Formula & Symmetry & Functional & Convex hull distance ΔE$_{hull}$ [meV atom⁻¹] & E$_{coh}$ per atom [eV/atom] & Crystal density [g/cm³] \\
\hline
K2SiO2S & P-1 & r2SCAN & 63 & 4.62 & 2.33 \\